Ag3ScGeO5 (space group Cm) by r2SCAN → net magnetization 0.0 μB/atom
ScFe (space group #191) by r2SCAN → net magnetization 0.0 μB/atom
TiAuGa (space group #63) by r2SCAN → net magnetization 0.0 μB/atom
Ti5Mn4Ru (space group #123) by r2SCAN → net magnetization 0.3 μB/atom
InIrO4 (space group #14) by r2SCAN → net magnetization 0.0 μB/atom
MgZnTeSe (space group #156) by r2SCAN → net magnetization 0.0 μB/atom
BaNiRh2 (space group #166) by r2SCAN → net magnetization 0.0 μB/atom
Ba3MoS6 (space group Cmc21) by r2SCAN → net magnetization 0.0 μB/atom
K2Nb3F9 (space group #12) by r2SCAN+rVV10 → net magnetization 0.0 μB/atom
NaRhF6 (space group #12) by r2SCAN → net magnetization 0.2 μB/atom
RbCeBe2Cl8 (space group #148) by r2SCAN+U → net magnetization 0.1 μB/atom
Fe5GeO8 (space group #216) by r2SCAN → net magnetization 0.9 μB/atom